Simulation summary

crystal  symmetry  system  functional  result
Ba2Br6RbTl  R3, rhombohedral  -  PET-OMat-S (machine-learned potential)  min. optical phonon freq. at Γ (imag. as negative) 32.52 cm^-1
Pb4SnS4Se  R-3m  +2% biaxial strain in the (0001) plane  DFT (r2SCAN)  min. optical phonon freq. at Γ (imag. as negative) -70.71 cm^-1
MgNZr3  Pmmm, orthorhombic  uniaxial strain ∥ [100]: -1.2%  DFT (r2SCAN)  min. optical phonon freq. at Γ (imag. as negative) 130.0 cm^-1
GaSF  R3m  at 8 GPa  HSE06+D3  min. optical phonon freq. at Γ (imag. as negative) 124.0 cm^-1
Ge2InLiO6  R3, rhombohedral  -  DFT-PBEsol  min. optical phonon freq. at Γ (imag. as negative) 157.7 cm^-1
IrV  Pmma, orthorhombic  -  DFT (r2SCAN)  min. optical phonon freq. at Γ (imag. as negative) 58.81 cm^-1
CsF6GeLi  P312, trigonal  -  r²SCAN+D3(BJ)-ATM  min. optical phonon freq. at Γ (imag. as negative) 51.36 cm^-1; relative permittivity εr (electronic contribution, averaged over directions) 1.943; mean long-wavelength refractive index 1.394; refractive index difference ne − no 0.012
Al3CuRu2  Cmmm, orthorhombic  -  PET-OMat-S (machine-learned potential)  min. optical phonon freq. at Γ (imag. as negative) 133.2 cm^-1
Y6Co4NiPd  I4/mmm  +1.2% uniaxial strain along [100]  PET-OMat-S (machine-learned potential)  min. optical phonon freq. at Γ (imag. as negative) 61.57 cm^-1
B2CrV  Amm2, orthorhombic  at 2.5 gigapascals  DFT (r2SCAN)  min. optical phonon freq. at Γ (imag. as negative) 273.2 cm^-1
CaAl2Se4  I422  -  DFT (r2SCAN)  min. optical phonon freq. at Γ (imag. as negative) 60.41 cm^-1; average lattice thermal conductivity at 300 K 1.741 W m-1 K-1; lattice thermal conductivity perpendicular to the c axis at 300 K 0.921 W m-1 K-1; c-axis phonon thermal conductivity κph at T = 300 K 3.381 W m-1 K-1; mean κ_lat of the monoisotopic crystal at T = 300 K 1.765 W m-1 K-1
Cu2Ga2SeTe3  C2, monoclinic  -  hybrid DFT (HSE06)  min. optical phonon freq. at Γ (imag. as negative) 59.02 cm^-1
BaNb2O6  C2/m  -  PET-MAD-S 1.6 (machine-learned potential)  min. optical phonon freq. at Γ (imag. as negative) 83.95 cm^-1
CuIn  P63/mmc  -  MACE-MPA-0 (machine-learned potential)  min. optical phonon freq. at Γ (imag. as negative) 91.14 cm^-1
InO4W  Cmmm, orthorhombic  (001)-plane biaxial strain: +3%  PET-MAD-S 1.6 (machine-learned potential)  min. optical phonon freq. at Γ (imag. as negative) 121.5 cm^-1
AsBiRb2Sn2  P3m1, trigonal  -  SevenNet-l3i5 (machine-learned potential)  min. optical phonon freq. at Γ (imag. as negative) 21.36 cm^-1
Al3Cu5  P3m1, trigonal  -  PET-OMat-S (machine-learned potential)  min. optical phonon freq. at Γ (imag. as negative) 44.11 cm^-1
TiSi4C5  P3m1  -  DFT-PBEsol  min. optical phonon freq. at Γ (imag. as negative) 101.7 cm^-1
Ga2Al5P7  R3m  -  SevenNet-l3i5+D3(BJ) (machine-learned potential)  min. optical phonon freq. at Γ (imag. as negative) 47.91 cm^-1
Ba2CuAu  P63/mmc  +1.5% uniaxial strain along [1-100], other dimensions held  DFT (r2SCAN)  min. optical phonon freq. at Γ (imag. as negative) 10.30 cm^-1
K2O8PbSe2  R-3m, rhombohedral  (11-20)-plane biaxial strain: -1.6%  DFT-PBEsol  min. optical phonon freq. at Γ (imag. as negative) -30.62 cm^-1; relative permittivity εr (electronic contribution, averaged over directions) 3.347; mean long-wavelength refractive index 1.830
chalcopyrite CdGeP2  I-42d  -  DFT-PBEsol  min. optical phonon freq. at Γ (imag. as negative) 60.14 cm^-1
CuPtSc  I4mm, tetragonal  -  DFT-PBEsol  min. optical phonon freq. at Γ (imag. as negative) 125.3 cm^-1
AlTaTi  P4/nmm, tetragonal  -  DFT-PBEsol  min. optical phonon freq. at Γ (imag. as negative) 105.1 cm^-1